Calculated properties

According to r2SCANh, RhBiS [P2_13] has a computed bandgap energy of 1.06 eV.
According to GGA-PBEsol, Ta4CoP [P4/mcc] has a mean atomic volume of 15.3 Å³/atom.
At the r2SCAN+U level, Na2NiVF7 [Imma] shows a mean-field critical temperature of 37 K and a Curie–Weiss temperature of -60 K.
According to r2SCAN+rVV10, C20H15BrN2OS [P-1] has an electron effective mass at 16° from [1−11] of 5.5 m₀ and an electron effective mass at 26° from [1−1−1] of 28 m₀.
According to r²SCAN, YCuSe2 [C2/m] (at 300 K) has a frequency at 50% cumulative lattice thermal conductivity of 34 cm^-1 and a frequency at 90% cumulative lattice thermal conductivity of 78 cm^-1.
According to HSE, C6H7NO2S [Pc] has a computed smallest direct gap of 4.93 eV and a computed SOC-corrected band gap of 4.92 eV.
At the r2SCAN+SOC level, electrons in LaTe2 [Pma2] (remark: The undoped crystal's own electrons and holes change the coefficient by 10 μV/K or more up to 10²⁰ per cm³ at 300 K, up to 10²⁰ at 600 K and up to 10²¹ at 900 K, and the second set's often at heavier doping and lower temperature too. Those values, of which some even have their sign reversed, hang on the overlap, and on giving electrons and holes the same relaxation time. r2SCAN can close a real gap. HSE06 gives these bands no gap) shows a maximum power factor per unit relaxation time (PF/τ) at 300 K of 9.7 ×10¹⁰ W/(m K² s), a maximum power factor per unit relaxation time (PF/τ) at 600 K of 20 ×10¹⁰ W/(m K² s) and a maximum power factor per unit relaxation time (PF/τ) at 900 K of 25 ×10¹⁰ W/(m K² s).
According to r2SCAN shifted to the HSE06 gap+SOC, Li2YScTe4 [P2/m] has a computed onset–gap separation (E_onset − E_gap) of 0.79 eV, an absorption threshold for vertical transitions at α = 10 μm⁻¹ of 2.28 eV, a 589 nm absorption coefficient due to k-conserving transitions of 5.8 per μm and an ideal solar cell efficiency η (thickness L = 0.5 μm, direct absorption) of 14.9 %.
At the r2SCAN+rVV10 level, LiTl2SbS4 [I-4] shows a mean atomic volume of 26.4 Å³/atom.
At the r²SCAN level, Fr6Se2IBr [P-6m2] (-1% biaxial strain in the (0001) plane) shows an E_strain of 0.545 meV per atom and an average in-plane stress (σxx + σyy)/2 (tensile > 0) of -0.152 GPa.
According to r²SCAN, the (100) surface of Ba5Ag2 [C2/c] (ending in Ba over Ag) has an isotropic part of the surface stress tensor (positive for tension) of 0.1 N/m.
At the r2SCAN+rVV10 level, La2SiAs [Cmcm] shows an average net Bader charge per La atom of 1.48 e, an average net Bader charge per Si atom of -1.20 e and an average net Bader charge per As atom of -1.76 e.